Calculated properties

| Formula | Symmetry | Method | Remark | Total magnetic moment [μB per formula unit] |
|---|---|---|---|---|
| Si2Se | Ama2 | DFT (r2SCAN) | - | 0.00 |
| K3MgCoBiO6 | C2 | TM | another spin order may be lower | 3.0 |
| Li2Si4O9 | P2 | r²SCAN+rVV10 | - | 0.00 |
| Zr2Te | P4/nmm | DFT (r2SCAN) | - | 0.00 |
| Pd3Cu2Au10 | Cm | DFT (r2SCAN) | - | 0.00 |
| Ni(HF2)3 | P-1 | r²SCAN+U | the magnetic order is undecided | 0.00 |
| Sc4HfN4 | R-3m | DFT-PBEsol | - | 0.00 |
| CdMnSe2 | Cm | rev-vdW-DF2+U | - | 0.00 |
| KScCo2O6 | P4/mmm | AM05 | another spin order may be lower | 2.29 |
| germanium dichloride (GeCl2) | P2_1/c | optB86b-vdW | - | 0.00 |
| Sc2Mg3Hg3 | P6_3/mcm | DFT (r2SCAN) | - | 0.00 |
| KLiAgAsS4 | I-4 | r²SCAN+rVV10 | - | 0.00 |
| barium nickelate (BaNiO3) | Pm-3m | DFT-PBEsol | other calculations of this phase find no net moment | 1.37 |
| L12 titanium trialuminide | - | DFT-PBEsol | - | 0.00 |
| Zr2Co4P3 | P-62m | DFT (r2SCAN) | - | 0.53 |
| corderoite (Hg3S2Cl2) | I2_13 | DFT (r2SCAN) | - | 0.00 |
| KTl2TaTe4 | I-42m | r²SCAN+rVV10 | - | 0.00 |
| vysotskite (palladium sulfide) | P4_2/m | r²SCAN+rVV10 | - | 0.00 |
| Co4PtNi4 | I4/mmm | DFT-PBEsol | - | 9.49 |
| La3PdGa | Cmmm | DFT (r2SCAN) | - | 0.00 |
| Fe6Zn2CN | Amm2 | DFT (r2SCAN) | - | 0.00 |
| Rb3OsS4 | I4/mmm | PBEsol+SOC | - | 0.48 |
| LiMg2CuGe2 | P-4m2 | DFT (r2SCAN) | - | 0.00 |
| CrRu5Si4 | P4/mmm | DFT (r2SCAN) | - | 0.00 |
| BaV(BO3)2 | R-3 | r²SCAN+U | - | 1.0 |
| LaCoAsN | P4/nmm | DFT (r2SCAN) | - | 0.59 |
| Mn2PbAl | P4/mmm | HSE03 | doubtful: the cells may differ in a second way, such as a distortion that only some of them made, so their differences needn't come from the stated change; another spin order may be lower | 7.77 |
| Cs2PtPo2 | Cmc21 | r²SCAN+rVV10 | - | 0.00 |
| Li32Ta31MoO64 | Cm | DFT (r2SCAN) | the magnetic order is undecided | 1.00 |
| Sr2Pd | R-3m | DFT (r2SCAN) | - | 0.00 |
| RhCoAl2 | P4/mmm | DFT-PBEsol | - | 0.08 |
| CsInPo2 | C2/c | r²SCAN+rVV10 | - | 0.00 |